WMoAgAl₅ [P4/mmm] / PET-OMat-S (machine-learned potential) / K_0 144 GPa